First-principles data

Q: What does r2SCAN meta-GGA give for V3NiSb4 (Cmcm)?
A: The conventional cell volume (Z = 4) is 642.2 Å³ and the volume per atom is 20.07 Å³.

Q: What does r2SCAN meta-GGA give for Y4RuCu2Zn (R-3m)?
A: The conventional cell volume (hexagonal axes) is 502.1 Å³ and the number of atoms in the cell is 24.

Q: What does r2SCAN meta-GGA give for TaV4W17SnAs (I4mm)?
A: The conventional cell volume (Z = 2) is 770.4 Å³.

Task: estimate the rVV10 result for rock-salt MgO.
Answer: conventional cell volume (Z = 4) 76.88 Å³

Task: estimate the MACE-MPA-0 (machine-learned potential) result for HfZr3C2As2 (P3m1).
Answer: conventional cell volume 130.8 Å³ and number of formula units Z 1

Task: estimate the DFT (PBEsol) result for Y5AuSe4 (I4/m).
Answer: conventional cell volume (Z = 2) 469.9 Å³

Q: What does MS2 give for zinc-blende ZnSe (F-43m)?
A: The conventional cell volume is 180.7 Å³ and the number of formula units Z is 4.

Q: What does r2SCAN meta-GGA give for KCuHgF6 (P312)?
A: The conventional cell volume (9 atoms) is 150.2 Å³.

Task: estimate the DFT (PBEsol) result for Ga2NAs (P3m1).
Answer: conventional cell volume (4 atoms) 66.62 Å³ and volume per atom 16.65 Å³

Q: What does r2SCAN meta-GGA give for Ce2Co15Al2 (R-3m)?
A: The conventional cell volume (hexagonal axes) is 741.0 Å³ and the number of atoms in the cell is 57.

Q: What does PET-OMat-S (machine-learned potential) give for AlAsO4 (F-43m)?
A: The conventional cell volume is 493.6 Å³ and the number of formula units Z is 4.

Q: What does BEEF-vdW give for Rb2BeO2 (Ibam)?
A: The conventional cell volume (Z = 4) is 369.2 Å³ and the volume per atom is 18.46 Å³.

Q: What does PBE+D3(BJ) give for WSSe (P-3m1)?
A: The conventional cell volume is 111.7 Å³ and the number of atoms in the cell is 6.

Q: What does SevenNet-l3i5 (machine-learned potential) give for In2GaAlSb2AsP (Cm)?
A: The conventional cell volume is 463.5 Å³ and the number of formula units Z is 2.

Q: What does DFT (PBEsol) give for Au3In2GaO6 (C2/m)?
A: The conventional cell volume (24 atoms) is 327.8 Å³ and the volume per atom is 13.66 Å³.

Q: What does r2SCAN meta-GGA give for CaScAu (P-62m)?
A: The conventional cell volume is 220.3 Å³ and the number of formula units Z is 3.

Task: estimate the PET-OMat-S (machine-learned potential) result for cubic PbZrO3.
Answer: conventional cell volume (5 atoms) 73.39 Å³ and volume per atom 14.68 Å³

Task: estimate the r²SCAN+rVV10 result for Hf2NbTc3 (P4/mmm).
Answer: conventional cell volume (6 atoms) 99.72 Å³

Q: What does DFT (PBEsol) give for CsHPo (Amm2)?
A: The conventional cell volume is 425.7 Å³, the number of formula units Z is 4 and the volume per atom is 35.48 Å³.

Q: What does PET-MAD-S 1.6 (machine-learned potential) give for In6Sb3Te2Se (C2/m)?
A: The conventional cell volume is 675.5 Å³ and the number of formula units Z is 2.

Task: estimate the r²SCAN+rVV10 result for monoclinic InSe.
Answer: conventional cell volume 213.1 Å³ and number of formula units Z 4

Task: estimate the PET-OMat-S (machine-learned potential) result for Hf2FePtSb2 (I-42d).
Answer: conventional cell volume 483.3 Å³ and number of atoms in the cell 24

Q: What does r2SCAN meta-GGA give for VNiAl (P4mm)?
A: The conventional cell volume (6 atoms) is 76.02 Å³.

Q: What does DFT-LDA give for Mn3Co4Si (I4/mmm)?
A: The conventional cell volume is 169.9 Å³ and the number of formula units Z is 2.